DFT results

Q: What does r2SCAN meta-GGA give for Pd5Mg2GeSi2 [P4/mbm]?
A: The plasma energy is 3.86 eV, the root mean square (RMS) electron velocity on the Fermi surface is 4.94 ×10⁵ m/s, the electrical resistivity times electron MFP is 17.8 ×10⁻¹⁶ Ω m², the ħω_p,min is 3.64 eV, the highest plasma frequency ωp in any direction is 4.26 eV and the product of bulk resistivity and mean free path (ρ0λ) along the optimal axis is 16.3 ×10⁻¹⁶ Ω m².

Q: What does r2SCAN meta-GGA give for Ca2CuGa6 [P-3m1]?
A: The plasma energy is 5.39 eV, the root mean square (RMS) electron velocity on the Fermi surface is 7.37 ×10⁵ m/s, the electrical resistivity times electron MFP is 13.0 ×10⁻¹⁶ Ω m², the ħω_p,min is 4.67 eV, the highest plasma frequency ωp in any direction is 5.72 eV and the product of bulk resistivity and mean free path (ρ0λ) along the optimal axis is 12.0 ×10⁻¹⁶ Ω m².